DFT results

Pd12PtSb3 (P4/mmm) | r²SCAN | volume-specific absorption cross-section σ_abs/V of a small sphere in H₂O (400–700 nm) 14 μm²/μm³ | volume-specific absorption cross-section σ_abs/V of a small sphere in H₂O (700–1350 nm) 3.6 μm²/μm³